Simulation summary

Crystal & Symmetry & Case & Functional & Result \\
\hline
FeRuP4 & P2/m & at 300 K & r2SCAN & percentage ratio of third-order to harmonic forces under classical thermal sampling 11; four-phonon share of heat-carrying phonon scattering in per cent 3; Wigner coherence term as a percentage of total κL 0.00 \\
orthorhombic C4 Ni1 Sc3 & #71 & neutral vacant C site, C-rich & r2SCAN & unrelaxed formation energy E_f 1.98 eV; variation of the total magnetic moment 0.0 Bohr magnetons \\
tetragonal Pt1 V1 & #123 & uniaxial strain ∥ [001]: +2% & PBEsol+D3(BJ)-ATM & lowest optical phonon frequency at Γ (imaginary shown as negative) 177.0 cm^-1 \\
Na2SrAg2As2 & R-3m & - & r2SCAN & ε2 at 3 eV excluding the intraband (Drude) term 13; ε2 at 5 eV excluding the intraband (Drude) term 7.1 \\
triclinic Bi1 Br6 Cu1 Rb1 & #1 & - & r²SCAN+U+rVV10 & volume 35 Å3/atom \\
rhombohedral F6 Na1 Rh1 & #148 & - & r²SCAN+SOC & total magnetic moment per atom 0.2 Bohr magnetons per atom \\
orthorhombic Mg1 O1 Y1 & #64 & - & r2SCAN & width of the hyperbolic frequency range 1.29 eV; mean imaginary dielectric constant ε₂ due to interband transitions at wavelengths of 800 to 2500 nm 43 \\
tetragonal Cr6 Fe1 Mn1 & #123 & - & r²SCAN + SOC & iron orbital moment m_orb for S ∥ c 0.031 Bohr magnetons; orbital magnetic moment of iron with spins along the a axis 0.032 Bohr magnetons \\